First-principles data

* InNbTe2 [P-6m2]: HSE06 calculated band gap with spin-orbit coupling 0.00 eV
* Mg₂CdSe₃ (magnesium cadmium selenide) [I4̄m2]: r2SCAN+rVV10 magnetic moment 0.0 μB per atom